Simulation summary

[rVV10] Zr4S7Se in Cm, sheet, 3 layers: cleaving energy = 0.43 J m-2
[r²SCAN+D3(BJ)] SbS2 in C2/m, sheet, 4 layers: cleaving energy = 0.54 J m-2
[rVV10] PoSbBr in P3m1, ultrathin sheet, 2 layers: cleaving energy = 0.60 J m-2
[PBEsol+D3] Ga₂TeSe in Pnma, ultrathin sheet, 1 layer: cleaving energy = 0.30 J m-2